crystal & symmetry & system & method & remark & result & experimental value \\
\hline
Ta3CS3 & P21/m & - & r²SCAN & - & energy above hull 60 meV/atom; cohesive energy 6.79 eV/atom; states at Fermi level 0.27 per eV per atom; unenhanced Sommerfeld coefficient 4.41 mJ/(mol K²); density 9.54 g/cm³; formation energy with spin-orbit coupling -1.024 eV/atom & - \\
SrSO$_{4}$ & I4$_{1}$/amd, No. 141 & - & r²SCAN & - & entropy at 298.15 K 112.74 J/(mol K) & SrSO4 (Pnma): standard entropy = 121.8 J/(mol K) (298 K) \\
intermetallic Ca$_{3}$Pd$_{6}$Sn$_{5}$ & Pmmn, No. 59 & - & r²SCAN & - & energy above hull 9 meV/atom; cohesive energy 4.09 eV/atom; states at Fermi level 0.43 per eV per atom; unenhanced Sommerfeld coefficient 14.3 mJ/(mol K²); density 7.65 g/cm³; formation energy with spin-orbit coupling -0.721 eV/atom & - \\
CaAlGeF & P4/nmm, No. 129 & - & r²SCAN & - & vibrational entropy (50 K) 8.0 J/(mol K); vibrational entropy (100 K) 31.2 J/(mol K); vibrational entropy (200 K) 77.6 J/(mol K); vibrational entropy (298 K) 112.0 J/(mol K); vibrational entropy (600 K) 178.0 J/(mol K); vibrational entropy (1000 K) 228.4 J/(mol K) & - \\
intermetallic Mg$_{6}$AgIn$_{2}$ & P$\bar{6}$2m, No. 189 & - & r²SCAN & - & energy above hull 0.0 meV/atom; cohesive energy 2.14 eV/atom; states at Fermi level 0.35 per eV per atom; unenhanced Sommerfeld coefficient 7.38 mJ/(mol K²); density 4.13 g/cm³ & - \\
intermetallic Co$_{13}$Ni$_{3}$ & Amm2, No. 38 & - & r²SCAN & - & energy above hull 25 meV/atom; cohesive energy 4.70 eV/atom; states at Fermi level 0.73 per eV per atom; unenhanced Sommerfeld coefficient 27.5 mJ/(mol K²); density 9.20 g/cm³ & - \\
intermetallic Ti$_{9}$InGa$_{2}$ & P4/mmm, No. 123 & - & r²SCAN & - & energy above hull 19 meV/atom; cohesive energy 4.46 eV/atom; states at Fermi level 0.84 per eV per atom; unenhanced Sommerfeld coefficient 23.6 mJ/(mol K²); density 5.63 g/cm³ & - \\
strontium copper zinc silicide (SrCuZnSi$_{2}$) & I$\bar{4}$m2, No. 119 & - & r²SCAN & - & energy above hull 0.0 meV/atom; cohesive energy 3.68 eV/atom; states at Fermi level 0.24 per eV per atom; unenhanced Sommerfeld coefficient 2.80 mJ/(mol K²); density 5.04 g/cm³ & - \\
amorphous As43S57 & - & - & r2SCAN+rVV10 & a learned potential made the glass & vibrational entropy at 300 K 4.13 k_B per atom; zero-point energy 36.9 meV/atom & - \\
intermetallic SrPdGa$_{2}$ & Cmcm, No. 63 & - & r²SCAN & - & energy above hull 41 meV/atom; cohesive energy 3.56 eV/atom; states at Fermi level 0.45 per eV per atom; unenhanced Sommerfeld coefficient 4.28 mJ/(mol K²); density 6.36 g/cm³ & - \\
intermetallic La$_{2}$Pt$_{2}$Zn$_{15}$ & R$\bar{3}$m, No. 166 & - & r²SCAN & - & energy above hull 35 meV/atom; cohesive energy 2.58 eV/atom; states at Fermi level 0.36 per eV per atom; unenhanced Sommerfeld coefficient 16.1 mJ/(mol K²); density 8.81 g/cm³; formation energy with spin-orbit coupling -0.401 eV/atom & - \\
K$_{2}$HgCl$_{4}$·H$_{2}$O & Pbam, No. 55 & - & r²SCAN & - & isochoric heat capacity (50 K) 92 J/(mol K); isochoric heat capacity (100 K) 153 J/(mol K); isochoric heat capacity (200 K) 192 J/(mol K); isochoric heat capacity (298 K) 206 J/(mol K); isochoric heat capacity (600 K) 222 J/(mol K); isochoric heat capacity (1000 K) 230 J/(mol K) & - \\
intermetallic Ca$_{2}$LaSn & P4/mmm, No. 123 & - & r²SCAN & - & energy above hull 94 meV/atom; cohesive energy 3.32 eV/atom; states at Fermi level 0.54 per eV per atom; unenhanced Sommerfeld coefficient 5.08 mJ/(mol K²); density 4.32 g/cm³; formation energy with spin-orbit coupling -0.482 eV/atom & - \\
Sc$_{4}$GeTe$_{3}$ & Cmmm, No. 65 & - & r2SCAN, harmonic & - & ratio of the lowest phonon gap's upper edge to its lower (1 if there is no gap) by r2SCAN 1; zero-point energy by r2SCAN 27.6 meV per atom; vibrational entropy at 298 K by r2SCAN 289.6 J/(mol K) & - \\
hafnium tungsten nickel silicide (HfWNiSi$_{3}$) & Pm, No. 6 & - & PBEsol+DMFT & - & electronic heat capacity coefficient γ 6.306 mJ/(mol K²) & - \\
scandium nickel silicide (ScNi$_{2}$Si$_{2}$) & I4/mmm, No. 139 & - & PBEsol+DMFT & - & electronic heat capacity coefficient γ 8.865 mJ/(mol K²) & - \\
intermetallic La$_{2}$Pt$_{3}$ & Immm, No. 71 & - & r²SCAN & - & energy above hull 37 meV/atom; cohesive energy 6.16 eV/atom; states at Fermi level 0.53 per eV per atom; unenhanced Sommerfeld coefficient 6.30 mJ/(mol K²); density 12.45 g/cm³; formation energy with spin-orbit coupling -1.125 eV/atom & - \\
chromium tin oxide (CrSnO$_{2}$) & P6$_{3}$/mmc, No. 194 & - & r2SCAN+U & - & isochoric heat capacity (50 K) 14.8 J/(mol K); isochoric heat capacity (100 K) 33.6 J/(mol K); isochoric heat capacity (200 K) 64.0 J/(mol K); isochoric heat capacity (298 K) 79.6 J/(mol K); isochoric heat capacity (600 K) 94.0 J/(mol K); isochoric heat capacity (1000 K) 97.6 J/(mol K) & - \\
Pd6Pt2Al & P42/mnm & - & r²SCAN & - & energy above hull 6 meV/atom; cohesive energy 4.72 eV/atom; states at Fermi level 1.14 per eV per atom; unenhanced Sommerfeld coefficient 24.21 mJ/(mol K²); density 13.17 g/cm³; formation energy with spin-orbit coupling -0.316 eV/atom & - \\
WMoSe$_{2}$S$_{2}$ & P$\bar{3}$m1, No. 164 & - & r2SCAN+rVV10 & - & isochoric heat capacity (50 K) 23.4 J/(mol K); isochoric heat capacity (100 K) 65.4 J/(mol K); isochoric heat capacity (200 K) 114.0 J/(mol K); isochoric heat capacity (298 K) 131.4 J/(mol K); isochoric heat capacity (600 K) 144.6 J/(mol K); isochoric heat capacity (1000 K) 147.6 J/(mol K) & - \\
intermetallic Nb$_{6}$Zn$_{7}$ & R$\bar{3}$m, No. 166 & - & r²SCAN & - & isochoric heat capacity (50 K) 70 J/(mol K); isochoric heat capacity (100 K) 198 J/(mol K); isochoric heat capacity (200 K) 283 J/(mol K); isochoric heat capacity (298 K) 304 J/(mol K); isochoric heat capacity (600 K) 320 J/(mol K); isochoric heat capacity (1000 K) 322 J/(mol K) & - \\
V3Si5C8 & P3m1 & on the lattice of Nb3Si5C8 & PBEsol+DMFT & - & electronic heat capacity coefficient γ 26.48 mJ/(mol K²) & - \\
La6PtAs2Se3 & C2/m & - & r2SCAN+rVV10 & - & energy above hull 41 meV/atom; cohesive energy 5.76 eV/atom; states at Fermi level 0.55 per eV per atom; unenhanced Sommerfeld coefficient 15.5 mJ/(mol K²); density 6.85 g/cm³; formation energy with spin-orbit coupling -1.950 eV/atom & - \\
Ti$_{4}$InN$_{2}$S & P$\bar{6}$m2, No. 187 & ε$_{biax}$ = +2.4% in the (11$\bar{2}$0) plane, all other strains zero & PBEsol+DMFT & - & electronic heat capacity coefficient γ 12.888 mJ/(mol K²) & - \\
HfCoGa2 & Cmcm & - & PBEsol+DMFT & - & electronic heat capacity coefficient γ 4.588 mJ/(mol K²) & - \\
CuBeSe2 & I-42d & - & PBEsol+DMFT & - & electronic heat capacity coefficient γ 7.096 mJ/(mol K²) & - \\
intermetallic HfTaCr$_{4}$ & F$\bar{4}$3m, No. 216 & - & PBEsol+DMFT & - & electronic heat capacity coefficient γ 10.068 mJ/(mol K²) & - \\
intermetallic Fe$_{4}$IrAl$_{5}$ & P4/mmm, No. 123 & +0.8% (001) biaxial strain & PBEsol+DMFT & - & electronic heat capacity coefficient γ 47.42 mJ/(mol K²) & - \\
IrPSe & Pca21 & - & r²SCAN & - & vibrational entropy (50 K) 3.6 J/(mol K); vibrational entropy (100 K) 17.7 J/(mol K); vibrational entropy (200 K) 48.6 J/(mol K); vibrational entropy (298 K) 72.9 J/(mol K); vibrational entropy (600 K) 121.5 J/(mol K); vibrational entropy (1000 K) 158.7 J/(mol K) & - \\
melt-quenched amorphous HfAlZrLaON (19.4 at.% Hf, 10.1 at.% Al, 5.8 at.% Zr, 3.5 at.% La, 42.3 at.% O and 19 at.% N) & - & - & r2SCAN+rVV10 & a learned potential made the glass & vibrational entropy at 300 K 2.30 k_B per atom; zero-point energy 71.7 meV/atom & - \\
RhNiSi4 & R-3m & - & PET-OMAD-S (machine-learned potential) & - & lowest optical phonon at the zone centre (negative if imaginary) 99.92 cm⁻¹; mean linear thermal expansion coefficient at 300 K 10.14 10⁻⁶/K; mean Grüneisen parameter at 300 K 1.877; heat capacity at constant pressure at 300 K 131.88 J/(mol K); entropy at 298.15 K 139.32 J/(mol K) & - \\
a-Ni-Si-Zr (27 at.% Si and 19 at.% Zr, balance Ni) & - & - & r²SCAN & a learned potential made the glass & states at Fermi level 0.54 per eV per atom; bare Sommerfeld coefficient 1.6 ×10⁻⁴ k_B/K per atom & - \\